Simulation summary

Within DFT (PBEsol), the La-Ru-Cu compound La₃Ru₂Cu₄ (C2/m) is found to have a unit cell volume (18 atoms) of 359.5 Å³. In₂AlN₂ (indium aluminum nitride) (P1) was studied in DFT (r2SCAN), where its unit cell volume (Z = 16) equals 1241 Å³. SrPt₂As₂ (strontium platinum arsenide) (P2₁/c) was studied in r2SCAN+rVV10, where its unit cell volume equals 394.8 Å³ and its number of atoms in the cell equals 20. Within DFT (PBEsol), the Ti-Ag compound Ti₄Ag (I4/mmm) is found to have a unit cell volume of 165.7 Å³ and a number of atoms in the cell of 10. SnSiO3 (P2/c) was studied in r2SCAN+rVV10, where its unit cell volume equals 870.0 Å³ and its number of atoms in the cell equals 60. Within DFT (r2SCAN), MgY₂SiO₆ (R-3) is found to have a unit cell volume (hexagonal axes) of 307.3 Å³ and a number of formula units Z of 3. InAlN2 (Pmn21) was studied in PET-OMAD-S (machine-learned potential), where its unit cell volume equals 102.0 Å³, its number of formula units Z equals 2 and its volume per atom equals 12.75 Å³. Ti₃AlN (titanium aluminum nitride) (R-3m) was studied in DFT (PBEsol), where its unit cell volume (hexagonal axes) equals 204.6 Å³, its number of atoms in the cell equals 15 and its volume per atom equals 13.64 Å³. ZrHfSi2 (Pm) was studied in DFT (PBEsol), where its unit cell volume (16 atoms) equals 271.9 Å³. CsC8 (Fddd) was studied in DFT (PBE), where its unit cell volume (72 atoms) equals 1043 Å³. Cu4WO4 (I4/mmm) was studied in DFT (LDA), where its unit cell volume (Z = 2) equals 185.3 Å³ and its volume per atom equals 10.29 Å³. Within PET-OMat-S (machine-learned potential), SbGa₂AlN₄ (P-42m) is found to have a unit cell volume (8 atoms) of 105.6 Å³ and a volume per atom of 13.21 Å³.